Compound	Symmetry	Functional	Magnitude of e²qQ/h at the Mo site [MHz]	Highest NQR transition frequency for Mo [MHz]	Principal EFG component Vzz at the Ge site [×10²¹ V/m²]	Asymmetry parameter of the electric field gradient at Ge	Magnitude of e²qQ/h at the Ge site [MHz]	Highest NQR transition frequency for Ge [MHz]
TiMoGe (titanium molybdenum germanide)	Pmmn, #59	r2SCAN	2.14	0.612	7.01	0.32	33.2	5.49